First-principles data

SrNiPtAl5 (Imm2) by r²SCAN => plasma energy 4.63 eV, √⟨v_F²⟩ 7.09 ×10⁵ m/s, ρλ 18.0 ×10⁻¹⁶ Ω m², lowest plasma frequency ωp 4.05 eV, plasma frequency along the direction where it is highest 5.43 eV, best-axis ρλ 13.5 ×10⁻¹⁶ Ω m²
YCoNiP₂ (I4̄m2) by r²SCAN => plasma energy 2.32 eV, √⟨v_F²⟩ 2.84 ×10⁵ m/s, ρλ 32.3 ×10⁻¹⁶ Ω m², lowest plasma frequency ωp 2.19 eV, plasma frequency along the direction where it is highest 2.56 eV, best-axis ρλ 31.6 ×10⁻¹⁶ Ω m²
SrIrGe (P63/mmc) by r²SCAN => plasma energy 4.79 eV, √⟨v_F²⟩ 5.55 ×10⁵ m/s, ρλ 12.9 ×10⁻¹⁶ Ω m², lowest plasma frequency ωp 2.49 eV, plasma frequency along the direction where it is highest 5.59 eV, best-axis ρλ 9.83 ×10⁻¹⁶ Ω m²
Ba₂Pt₃Ge₅ (Ibam) by r²SCAN => plasma energy 3.26 eV, √⟨v_F²⟩ 4.91 ×10⁵ m/s, ρλ 24.5 ×10⁻¹⁶ Ω m², lowest plasma frequency ωp 2.62 eV, plasma frequency along the direction where it is highest 3.62 eV, best-axis ρλ 19.7 ×10⁻¹⁶ Ω m²
SrCa₂Ga₂Si₂ (Immm) by r²SCAN => plasma energy 2.69 eV, √⟨v_F²⟩ 5.44 ×10⁵ m/s, ρλ 37.2 ×10⁻¹⁶ Ω m², lowest plasma frequency ωp 1.21 eV, plasma frequency along the direction where it is highest 3.41 eV, best-axis ρλ 22.3 ×10⁻¹⁶ Ω m²
Sc₃Ni₆Ga₂ (Im3̄m) by r²SCAN => plasma energy 2.17 eV, √⟨v_F²⟩ 2.12 ×10⁵ m/s, ρλ 24.3 ×10⁻¹⁶ Ω m²
CoNi₅ (C2/m) by r²SCAN => plasma energy 6.56 eV, √⟨v_F²⟩ 4.23 ×10⁵ m/s, ρλ 6.38 ×10⁻¹⁶ Ω m², lowest plasma frequency ωp 6.00 eV, plasma frequency along the direction where it is highest 7.13 eV, best-axis ρλ 5.05 ×10⁻¹⁶ Ω m²
ZrCoP (P21/m) by r²SCAN => plasma energy 1.86 eV, √⟨v_F²⟩ 2.27 ×10⁵ m/s, ρλ 34.2 ×10⁻¹⁶ Ω m², lowest plasma frequency ωp 1.45 eV, plasma frequency along the direction where it is highest 2.45 eV, best-axis ρλ 21.4 ×10⁻¹⁶ Ω m²
Rh2Cu5 (C2/c) by r²SCAN => plasma energy 2.88 eV, √⟨v_F²⟩ 2.20 ×10⁵ m/s, ρλ 14.4 ×10⁻¹⁶ Ω m², lowest plasma frequency ωp 2.45 eV, plasma frequency along the direction where it is highest 3.15 eV, best-axis ρλ 12.5 ×10⁻¹⁶ Ω m²
Sr₈Mg₂Ag (C2/m) by r²SCAN => plasma energy 2.29 eV, √⟨v_F²⟩ 2.81 ×10⁵ m/s, ρλ 29.1 ×10⁻¹⁶ Ω m², lowest plasma frequency ωp 2.26 eV, plasma frequency along the direction where it is highest 2.32 eV, best-axis ρλ 28.0 ×10⁻¹⁶ Ω m²
Sr₃IrCu (Pmmn) by r²SCAN => plasma energy 2.40 eV, √⟨v_F²⟩ 5.03 ×10⁵ m/s, ρλ 45.0 ×10⁻¹⁶ Ω m², lowest plasma frequency ωp 1.94 eV, plasma frequency along the direction where it is highest 3.02 eV, best-axis ρλ 30.3 ×10⁻¹⁶ Ω m²
ScAu (P2₁/m) by r²SCAN => plasma energy 3.93 eV, √⟨v_F²⟩ 4.09 ×10⁵ m/s, ρλ 14.3 ×10⁻¹⁶ Ω m², lowest plasma frequency ωp 3.17 eV, plasma frequency along the direction where it is highest 4.69 eV, best-axis ρλ 11.5 ×10⁻¹⁶ Ω m²
WMoMn₂P₄ (P6̄m2) by r²SCAN => plasma energy 3.04 eV, √⟨v_F²⟩ 3.33 ×10⁵ m/s, ρλ 18.9 ×10⁻¹⁶ Ω m², lowest plasma frequency ωp 2.84 eV, plasma frequency along the direction where it is highest 3.13 eV, best-axis ρλ 16.7 ×10⁻¹⁶ Ω m²
LaYRh2 (Amm2) by r²SCAN => plasma energy 2.54 eV, √⟨v_F²⟩ 4.68 ×10⁵ m/s, ρλ 37.8 ×10⁻¹⁶ Ω m², lowest plasma frequency ωp 2.05 eV, plasma frequency along the direction where it is highest 3.17 eV, best-axis ρλ 27.0 ×10⁻¹⁶ Ω m²
TaNb₂W (P4/mmm) by r²SCAN => plasma energy 8.08 eV, √⟨v_F²⟩ 6.38 ×10⁵ m/s, ρλ 5.21 ×10⁻¹⁶ Ω m², lowest plasma frequency ωp 7.97 eV, plasma frequency along the direction where it is highest 8.14 eV, best-axis ρλ 5.04 ×10⁻¹⁶ Ω m²
Na₄NiMn₃S₈ (R3̄m) by r²SCAN => plasma energy 1.77 eV, √⟨v_F²⟩ 2.92 ×10⁵ m/s, ρλ 49.0 ×10⁻¹⁶ Ω m², lowest plasma frequency ωp 1.00 eV, plasma frequency along the direction where it is highest 2.05 eV, best-axis ρλ 37.2 ×10⁻¹⁶ Ω m²
Sc₂TiNiIr₂Al₃ (Amm2) by r²SCAN => plasma energy 2.86 eV, √⟨v_F²⟩ 3.13 ×10⁵ m/s, ρλ 21.0 ×10⁻¹⁶ Ω m², lowest plasma frequency ωp 2.53 eV, plasma frequency along the direction where it is highest 3.41 eV, best-axis ρλ 17.1 ×10⁻¹⁶ Ω m²
AgCu₂MnS₄ (I4̄2m) by r²SCAN => plasma energy 2.66 eV, √⟨v_F²⟩ 3.21 ×10⁵ m/s, ρλ 24.5 ×10⁻¹⁶ Ω m², lowest plasma frequency ωp 2.57 eV, plasma frequency along the direction where it is highest 2.83 eV, best-axis ρλ 23.4 ×10⁻¹⁶ Ω m²
La₂IrCu₂ (C2/m) by r²SCAN => plasma energy 2.62 eV, √⟨v_F²⟩ 2.98 ×10⁵ m/s, ρλ 23.1 ×10⁻¹⁶ Ω m², lowest plasma frequency ωp 2.31 eV, plasma frequency along the direction where it is highest 2.93 eV, best-axis ρλ 19.0 ×10⁻¹⁶ Ω m²
La2Ag2GeSi (P3m1) by r²SCAN => plasma energy 1.32 eV, √⟨v_F²⟩ 3.71 ×10⁵ m/s, ρλ 123 ×10⁻¹⁶ Ω m², lowest plasma frequency ωp 0.74 eV, plasma frequency along the direction where it is highest 1.53 eV, best-axis ρλ 95.9 ×10⁻¹⁶ Ω m²
Sc2Ti3Co2 (C2/m) by r²SCAN => plasma energy 1.82 eV, √⟨v_F²⟩ 1.59 ×10⁵ m/s, ρλ 25.0 ×10⁻¹⁶ Ω m², lowest plasma frequency ωp 1.38 eV, plasma frequency along the direction where it is highest 2.14 eV, best-axis ρλ 18.5 ×10⁻¹⁶ Ω m²
Sc4PtAg3 (P4/mmm) by r²SCAN => plasma energy 5.14 eV, √⟨v_F²⟩ 5.45 ×10⁵ m/s, ρλ 10.6 ×10⁻¹⁶ Ω m², lowest plasma frequency ωp 4.98 eV, plasma frequency along the direction where it is highest 5.22 eV, best-axis ρλ 10.0 ×10⁻¹⁶ Ω m²
Rh₂B (Fdd2) by r²SCAN => plasma energy 3.17 eV, √⟨v_F²⟩ 2.30 ×10⁵ m/s, ρλ 12.8 ×10⁻¹⁶ Ω m², lowest plasma frequency ωp 2.85 eV, plasma frequency along the direction where it is highest 3.40 eV, best-axis ρλ 12.0 ×10⁻¹⁶ Ω m²
Hf₂Ti₂Nb₃ (R3̄m) by r²SCAN => plasma energy 2.77 eV, √⟨v_F²⟩ 2.10 ×10⁵ m/s, ρλ 15.1 ×10⁻¹⁶ Ω m², lowest plasma frequency ωp 2.62 eV, plasma frequency along the direction where it is highest 3.05 eV, best-axis ρλ 13.0 ×10⁻¹⁶ Ω m²